Calculated properties

Calculations on Pt2ZrS3Se3 (P3m1) with vdW-DF yield a cell volume of 210.9 Å³ and a number of formula units Z of 1.
Calculations on Ga4V2Sc (I4/mmm) with DFT (r2SCAN) yield a unit cell volume (14 atoms) of 214.2 Å³.
Calculations on CaCrF5 (C2/c) with PBE+U yield a unit-cell volume (Z = 4) of 415.0 Å³ and a volume per atom of 14.82 Å³.
Calculations on Cs2PdSe8 (I41/acd) with DFT-LDA yield a unit-cell volume of 2647 Å³ and a number of formula units Z of 8.
Calculations on (NO)(PF6) (Pc) with r²SCAN+rVV10 yield a unit cell volume (18 atoms) of 206.6 Å³.
Calculations on CuNaRb4O3 (C2/m) with r²SCAN+rVV10 yield a unit cell volume (Z = 2) of 432.2 Å³.
Calculations on PdSe (P42/mmc) with hybrid DFT (HSE06) yield a conventional cell volume (Z = 2) of 87.56 Å³.
With Stillinger-Weber (force field), we obtain for ordered Cd0.4Hg0.6S0.6Se0.4 (R3m) a unit cell volume (hexagonal axes) of 784.7 Å³ and a number of atoms in the cell of 30.
With r²SCAN+rVV10, we obtain for Ni2RuTi2Si5 (P4/mmm) a unit cell volume (10 atoms) of 126.2 Å³.
With PBE+U, we obtain for NaMnNiF6 (C2/c) a unit-cell volume (36 atoms) of 437.0 Å³.
With DFT (r2SCAN), we obtain for rock-salt ScAs (Fm-3m) a unit cell volume (Z = 4) of 164.1 Å³.
Calculations on C9H6S2 (P-1) with r²SCAN+rVV10 yield a unit cell volume (Z = 2) of 379.4 Å³.
With DFT (PBEsol), we obtain for LaCd4K (F-43m) a unit cell volume (24 atoms) of 623.7 Å³ and a volume per atom of 25.99 Å³.
With DFT (r2SCAN), we obtain for LaMg2 (P63/mmc) a volume of the unit cell of 340.7 Å³ and a number of formula units Z of 4.
Calculations on Nb2Ra5O10 (C2) with DFT (r2SCAN) yield a volume of the unit cell (34 atoms) of 605.9 Å³.
With DFT (r2SCAN), we obtain for BiInRh (F-43m) a conventional cell volume (Z = 4) of 273.5 Å³ and a volume per atom of 22.79 Å³.
With DFT (r2SCAN), we obtain for Pd4S (Cmcm) a unit cell volume (20 atoms) of 335.0 Å³.
Calculations on C13H10N4Te5 (C2) with r²SCAN+D3(BJ) yield a volume of the conventional unit cell of 942.5 Å³ and a number of atoms in the cell of 64.
Calculations on Na5GeAs3 (P21/c) with DFT (r2SCAN) yield a unit cell volume (36 atoms) of 837.4 Å³.
Calculations on AcAlTeO6 (P312) with hybrid DFT (HSE06) yield a unit cell volume of 121.2 Å³ and a number of atoms in the cell of 9.
With MS-PBEl, we obtain for CaSrBa2P2O (Cmcm) a unit cell volume of 778.0 Å³ and a number of atoms in the cell of 28.
With MACE-MPA-0 (machine-learned potential), we obtain for Ca2UCdO6 (Fm-3m) a cell volume (Z = 4) of 625.7 Å³ and a volume per atom of 15.64 Å³.
Calculations on Fe2VC (Pna21) with DFT (r2SCAN) (remark: doubtful) yield a unit cell volume of 160.8 Å³ and a number of atoms in the cell of 16.
With DFT (PBEsol), we obtain for YCo2Ga2 (P4/nmm) a unit-cell volume of 155.1 Å³ and a number of atoms in the cell of 10.